[N12] MgSn2 (space group C2/c): unit cell volume = 287.8 Å³, number of formula units Z = 4, volume per atom = 23.98 Å³
[DFT-PBEsol] Ba2InNbO6 (barium indium niobate) (space group P4/mmm): conventional cell volume = 142.4 Å³, number of atoms in the cell = 10, volume per atom = 14.24 Å³
[DFT-r2SCAN] Ba2Pd2Ga (space group Fdd2): cell volume V = 1070 Å³, number of atoms in the cell = 40
[DFT-r2SCAN] Bi2Pd2La (space group P4/nmm): unit cell volume (10 atoms) = 249.1 Å³
[DFT-r2SCAN] PtCa4O6 (space group R-3c): unit-cell volume (hexagonal axes, Z = 6) = 842.8 Å³, volume per atom = 12.77 Å³
[DFT-r2SCAN] WAgAsO6 (space group P-31c): conventional cell volume = 226.8 Å³, number of formula units Z = 2
[DFT-r2SCAN] Be2Pd3Pr (space group P6/mmm): unit-cell volume (Z = 1) = 92.70 Å³, volume per atom = 15.45 Å³
[DFT-r2SCAN] AuMgBa2 (space group P4/mmm): volume of the unit cell (4 atoms) = 146.0 Å³
[SevenNet-0 (machine-learned potential)] SnSi7 (space group P-4m2): volume of the unit cell (8 atoms) = 174.0 Å³
[PET-OMat-S (machine-learned potential)] Co4FeCr3 (space group I4/mmm): unit cell volume = 174.4 Å³, number of atoms in the cell = 16
[DFT-r2SCAN] RhKIO6 (space group P312): unit-cell volume = 138.9 Å³, number of formula units Z = 1
[DFT-r2SCAN] TiO(SO4) (titanyl sulfate) (space group P212121): cell volume V = 367.6 Å³, number of formula units Z = 4
[DFT (LDA)] IrLi2NaH6 (space group P-3m1): cell volume V = 109.0 Å³, number of atoms in the cell = 10
[DFT-r2SCAN] alpha-CdSO4 (space group Pmn21): unit-cell volume (Z = 2) = 147.0 Å³, volume per atom = 12.25 Å³
[DFT-r2SCAN] Sn2RuSc2 (space group C2/m): volume of the conventional unit cell (20 atoms) = 429.0 Å³
[DFT (LDA)] CrB-type VB (space group Cmcm): unit cell volume = 69.44 Å³, number of atoms in the cell = 8, volume per atom = 8.681 Å³
[DFT-PBEsol] NbAs (niobium arsenide) (space group I41md): unit cell volume = 137.1 Å³, number of atoms in the cell = 8, volume per atom = 17.13 Å³
[DFT-r2SCAN] Fe6Ta2C (space group I4/mmm): cell volume V (18 atoms) = 226.3 Å³
[DFT (LDA)] L12 yttrium trialuminide: cell volume = 73.16 Å³, number of atoms in the cell = 4
[DFT (LDA)] MnY20Si11 (space group Amm2): volume of the unit cell (64 atoms) = 1479 Å³
[DFT-PBEsol] PbCs2O3 (space group Cmcm): unit-cell volume = 527.0 Å³, number of formula units Z = 4
[DFT-PBEsol] ZnLa6GeC2 (space group P4/mmm): volume of the unit cell (10 atoms) = 263.9 Å³, volume per atom = 26.39 Å³
[DFT-PBEsol] L21 SnRu2Cr (remark: not the ground state): unit cell volume = 232.9 Å³, number of formula units Z = 4, volume per atom = 14.56 Å³
[DFT-r2SCAN] Sr2Rh3Ge (space group R-3m): unit cell volume (hexagonal axes) = 341.8 Å³, number of formula units Z = 3
[DFT (LDA)] CO2 (carbon dioxide) (space group P6222): volume of the conventional unit cell = 71.67 Å³, number of formula units Z = 3, volume per atom = 7.964 Å³
[MACE-MPA-0 (machine-learned potential)] ScZrIr2 (space group Cmmm) (remark: doubtful: it relaxed to a cell whose proportions differ from the given one's by over 8%): unit-cell volume (Z = 2) = 140.5 Å³
[r²SCAN+D4] PbSiO3 (space group P2/c): unit cell volume (60 atoms) = 886.8 Å³
[DFT-r2SCAN] V2In (space group I4/mmm): volume of the unit cell = 95.52 Å³, number of formula units Z = 2, volume per atom = 15.92 Å³
[r²SCAN+U+rVV10] TaCuO3 (space group R-3): conventional cell volume (hexagonal axes) = 346.2 Å³, number of atoms in the cell = 30
[DFT-HSE06] InAsO4 (indium arsenate) (space group I-4): unit cell volume (12 atoms) = 238.2 Å³, volume per atom = 19.85 Å³
[PET-OMat-S (machine-learned potential)] Mg4RhPdGe2 (space group P-6m2): unit cell volume = 143.4 Å³, number of atoms in the cell = 8, volume per atom = 17.93 Å³
[DFT-HSE06] m-lithium manganese(III) oxide (remark: not the ground state): volume of the conventional unit cell (8 atoms) = 73.98 Å³